As2CuLa2O2Pd (P-4m2, #115)
functional: r2SCAN
mean La Bader volume: 19.7 Å³
mean Pd Bader volume: 19.0 Å³
mean Cu Bader volume: 13.7 Å³
mean As Bader volume: 23.8 Å³
mean O Bader volume: 13.6 Å³

FeNbSi (Pnma, #62), non-spin-polarized
functional: r2SCAN
formation enthalpy: -0.48 eV atom⁻¹